Calculated properties

Compound & Symmetry & Method & Unit-cell volume [Å³] & Number of formula units Z \\
\hline
Cu$_3$YO$_4$ & Pm$\bar{3}$n & r2SCAN+U & 176.6 & 2 \\